Computed values

r²SCAN+rVV10 run on monoclinic MnN3PZn [Cc] finished: net moment m per formula unit = 0.00 μ_B